formula, space group, theory, total magnetic moment [μB/formula unit]
pyroxene CaZnGe₂O₆, -, hybrid DFT (HSE06), 0.00
Mn2Fe5GaN8, I4/mmm, DFT (r2SCAN), 2.98
monoclinic Tl₃Cr₂NpSe₆, "C2/m, no. 12", r2SCAN+rVV10, 10.00
hexagonal Hf₄CdGaBi₂N₂, "P6₃/mmc, no. 194", DFT (r2SCAN), 0.00